{"compound": "Si-terminated La2SiO5(010) with a Ru(0001) overlayer", "method": "r²SCAN+rVV10", "spacing [Å]": 2.02}
{"compound": "CaMoO4(001) with a Sb(0001) overlayer", "method": "r²SCAN+rVV10", "spacing [Å]": 2.80}
{"compound": "CaO(001) with an Ir(001) overlayer", "method": "r²SCAN+rVV10", "spacing [Å]": 2.50}
{"compound": "Sc2Si2O7(110) with a Cu(001) overlayer", "method": "r²SCAN+rVV10", "spacing [Å]": 1.97}
{"compound": "LaInO3(010) with a Pt(001) overlayer", "method": "r²SCAN+rVV10", "spacing [Å]": 1.62}